Formula & Symmetry & Method & Work function φ [eV] \\
\hline
TcRu$_{3}$ (001) surface & Pmmn & r2SCAN meta-GGA & 4.66 \\